With r2SCAN+U, we obtain for NiMnO2F2 [P2/c] a constant-volume specific heat (Cv, 298 K) of 0.619 J/(g K). With r2SCAN, we obtain for RbNa5Be8O11 [P-1] a constant-volume specific heat (Cv, 298 K) of 0.918 J/(g K). Calculations on K2MgZr2Se6 [C2/m] with r2SCAN+rVV10 yield a constant-volume specific heat (Cv, 298 K) of 0.346 J/(g K). Calculations on Zn3BeSe4 [I-42m] with r2SCAN yield a constant-volume specific heat (Cv, 298 K) of 0.350 J/(g K). With r2SCAN, we obtain for RbHoO2 [R-3m] a constant-volume specific heat (Cv, 298 K) of 0.308 J/(g K). Calculations on BPS4 [I222] with r2SCAN+rVV10 yield a constant-volume specific heat (Cv, 298 K) of 0.676 J/(g K). With r2SCAN, we obtain for Ca2BeGe2O7 [P-42_1m] a constant-volume specific heat (Cv, 298 K) of 0.615 J/(g K). Calculations on La3AsO3 [C2/m] with r2SCAN yield a constant-volume specific heat (Cv, 298 K) of 0.290 J/(g K). With r2SCAN, we obtain for MgMoO4·H2O [P-1] a constant-volume specific heat (Cv, 298 K) of 0.727 J/(g K). With r2SCAN+U, we obtain for VMoO5 [Cm] a constant-volume specific heat (Cv, 298 K) of 0.557 J/(g K). Calculations on TlSmTe2 [R-3m] with r2SCAN+rVV10 yield a constant-volume specific heat (Cv, 298 K) of 0.161 J/(g K). Calculations on KSb2 [C2/m] with r2SCAN+rVV10 yield a constant-volume specific heat (Cv, 298 K) of 0.259 J/(g K). Calculations on YAgTe2 [P-421m] with r2SCAN+rVV10 yield a constant-volume specific heat (Cv, 298 K) of 0.216 J/(g K). Calculations on Ca2Ru2O7 [Ima2] with r2SCAN yield a constant-volume specific heat (Cv, 298 K) of 0.540 J/(g K). Calculations on Cu6SnO8 [Fm-3m] with r2SCAN yield a constant-volume specific heat (Cv, 298 K) of 0.459 J/(g K). With r2SCAN, we obtain for Li2CdGeO4 [Pmn21] a constant-volume specific heat (Cv, 298 K) of 0.559 J/(g K).